First-principles data

CoNi in Pmma by r²SCAN => Re εr at 633 nm wavelength -17, imaginary dielectric function ε2(633 nm) 32
NbCu2 in P6/mmm by r²SCAN => Re εr at 633 nm wavelength -3.7, imaginary dielectric function ε2(633 nm) 41
hexagonal yttrium palladium antimonide (Y2Pd6Sb3) in P-62m, hexagonal by r²SCAN => Re εr at 633 nm wavelength -2.4, imaginary dielectric function ε2(633 nm) 18
tetragonal PuTc2Ge2C in P4/mmm, tetragonal by r²SCAN => Re εr at 633 nm wavelength 5.7, imaginary dielectric function ε2(633 nm) 21
rhombohedral La2Ir3Sn intermetallic in R-3m, rhombohedral by r²SCAN => Re εr at 633 nm wavelength -1.5, imaginary dielectric function ε2(633 nm) 22
hexagonal calcium indium germanide (Ca3In4Ge2) in P-62m, hexagonal by r²SCAN => Re εr at 633 nm wavelength 2.5, imaginary dielectric function ε2(633 nm) 32
monoclinic In5Sn2Bi4 intermetallic in P2/m, monoclinic by r2SCAN+rVV10 => Re εr at 633 nm wavelength -21, imaginary dielectric function ε2(633 nm) 28
rhombohedral tin antimonide (Sn3Sb4) in R-3m, rhombohedral by r2SCAN+rVV10 => Re εr at 633 nm wavelength -38, imaginary dielectric function ε2(633 nm) 24
rhombohedral zirconium aluminum carbide (Zr2AlC) in R-3m, rhombohedral by r²SCAN => Re εr at 633 nm wavelength 4.0, imaginary dielectric function ε2(633 nm) 19
tetragonal Mg4NiRh intermetallic in I422, tetragonal by r²SCAN => Re εr at 633 nm wavelength -4.0, imaginary dielectric function ε2(633 nm) 12
Sc5WRu6 in Cmmm by r²SCAN => Re εr at 633 nm wavelength 7.9, imaginary dielectric function ε2(633 nm) 24
tetragonal magnesium rhodium silicide (MgRh4Si6) in I-42m, tetragonal by r²SCAN => Re εr at 633 nm wavelength 10, imaginary dielectric function ε2(633 nm) 12
cubic lanthanum nickel antimonide (La12Ni6Sb) in Im-3, cubic by r²SCAN => Re εr at 633 nm wavelength -3.0, imaginary dielectric function ε2(633 nm) 16
PdPb2 in I4/mcm by r²SCAN => Re εr at 633 nm wavelength -14, imaginary dielectric function ε2(633 nm) 22
monoclinic Mg5In5Ga2 intermetallic in C2/m, monoclinic by r²SCAN => Re εr at 633 nm wavelength -37, imaginary dielectric function ε2(633 nm) 20
rhombohedral Sc4Pd2InGa intermetallic in R-3m, rhombohedral by r²SCAN => Re εr at 633 nm wavelength 2.7, imaginary dielectric function ε2(633 nm) 9.0
tetragonal erbium cobalt silicide (ErCo2Si2) in I4/mmm, tetragonal by r²SCAN => Re εr at 633 nm wavelength -3.2, imaginary dielectric function ε2(633 nm) 15
orthorhombic FeAl intermetallic in Imma, orthorhombic by r²SCAN => Re εr at 633 nm wavelength 2.8, imaginary dielectric function ε2(633 nm) 15
Hf4AuAlC2 in P-6m2 by r²SCAN => Re εr at 633 nm wavelength 0.79, imaginary dielectric function ε2(633 nm) 12
monoclinic SrMg9Zn3 intermetallic in C2/m, monoclinic by r²SCAN => Re εr at 633 nm wavelength -24, imaginary dielectric function ε2(633 nm) 18
orthorhombic YRh6Zn5 intermetallic in Immm, orthorhombic by r²SCAN => Re εr at 633 nm wavelength -0.76, imaginary dielectric function ε2(633 nm) 17
rhombohedral Sc4Rh2Pt intermetallic in R-3m, rhombohedral by r²SCAN => Re εr at 633 nm wavelength -2.4, imaginary dielectric function ε2(633 nm) 20
rhombohedral zirconium tin sulfide (Zr4SnS8) in R-3m, rhombohedral by r²SCAN => Re εr at 633 nm wavelength 8.5, imaginary dielectric function ε2(633 nm) 1.7
tetragonal Cu2Au4Ga intermetallic in I4/mmm, tetragonal by r²SCAN => Re εr at 633 nm wavelength -11, imaginary dielectric function ε2(633 nm) 11